CaGeP₂S₆ (space group Pc) was studied in r2SCAN, where its max. thickness-shear k² equals 7.6 %, its maximum e31,f equals 0.43 C/m2 and its maximum piezoelectric energy-harvesting FOM (e31,f)²/(ε_0ε_r) equals 1.6 GPa. ordered Zr₀.₅Ti₀.₅O₂ (space group Pc) was studied in r2SCAN, where its max. thickness-shear k² equals 0.6 %, its maximum e31,f equals 1.06 C/m2 and its maximum piezoelectric energy-harvesting FOM (e31,f)²/(ε_0ε_r) equals 2.8 GPa. ordered Zr₀.₈₇₅Ti₀.₁₂₅O₂ (space group P1) was studied in r2SCAN, where its max. thickness-shear k² equals 24.2 %, its maximum e31,f equals 4.25 C/m2 and its maximum piezoelectric energy-harvesting FOM (e31,f)²/(ε_0ε_r) equals 53.8 GPa.